First-principles data

compound & symmetry & method & CIE L* & redness (a*) & CIELAB yellow-blue coordinate b* & chroma in the CIE L*a*b* colour space \\
\hline
SrP$_5$ (strontium phosphide) & P2$_1$/m, #11 & r2SCAN & 60 & -2 & -3 & 4 \\
BaZn2Al3 & P6/mmm & r2SCAN & 86 & 0.00 & 0.00 & 0.00 \\
stumpflite (PtSb) & - & r2SCAN & 86 & -1 & 6 & 6 \\
Hf$_4$TaC$_5$ (hafnium tantalum carbide) & R-3m, #166 & r2SCAN & 70 & 0.00 & 4 & 4 \\
CaMgNi$_3$B (calcium magnesium nickel boride) & P6/mmm, #191 & r2SCAN & 79 & -1 & 7 & 7 \\
AgCu$_{4}$Er & F$\bar{4}$3m, no. 216 & r2SCAN & 82 & -5 & 6 & 8 \\
Rh-Pt-In compound Rh$_2$PtIn$_3$ & P-3m1, #164 & r2SCAN & 71 & 6 & 4 & 7 \\
Y-Au-Al compound Y$_2$AuAl & P4/mmm, #123 & r2SCAN & 77 & -1 & 4 & 4 \\
NbRhSi (niobium rhodium silicide) & Pnma, #62 & r2SCAN & 79 & 1 & 3 & 3 \\
Pd-Cu-Zn compound PdCuZn & I4mm, #107 & r2SCAN & 83 & 0.00 & 6 & 6 \\
Ti6Sb2S & P-62m & r2SCAN & 78 & 6 & 5 & 8 \\
Nb$_3$NiB$_7$ (niobium nickel boride) & Cmcm, #63 & r2SCAN & 81 & -1 & 6 & 6 \\
TiNb6Mo5 & Cmmm & r2SCAN & 80 & 0.00 & -1 & 1 \\
Ba-Rh-In compound BaRh$_2$In$_2$ & C2/m, #12 & r2SCAN & 80 & 1 & 0.00 & 1 \\
FrZn$_2$F$_6$ (francium zinc fluoride) & P-31m, #162 & r2SCAN & 43 & -8 & 43 & 44 \\
HfNbZn2 & P4/mmm & r2SCAN & 74 & -1 & -2 & 2 \\
Sr-Sn-Bi compound SrSnBi & Cm, #8 & r2SCAN+rVV10 & 79 & -1 & 0.00 & 1 \\
NbW$_2$B$_4$ (niobium tungsten boride) & Immm, #71 & r2SCAN & 86 & -2 & 7 & 8 \\
C15 TiFe2 & Fd-3m & r2SCAN & 83 & -1 & 10 & 10 \\
Y-Zn-Ga compound Y$_3$ZnGa$_{12}$ & P4/mmm, #123 & r2SCAN & 90 & 0.00 & 0.00 & 0.00 \\
V-W-Co compound VWCo$_6$ & P-6m2, #187 & r2SCAN & 86 & -1 & 0.00 & 1 \\
La-Ir-Au compound La$_8$Ir$_4$Au & R-3m, #166 & r2SCAN & 69 & 11 & 6 & 12 \\
Ti-Rh-Cd compound TiRh$_2$Cd & P4/mmm, #123 & r2SCAN & 77 & 3 & 5 & 5 \\
Ca-Pd-Zn-Al compound Ca$_2$Pd$_3$ZnAl$_4$ & P-4m2, #115 & r2SCAN & 88 & -3 & 6 & 7 \\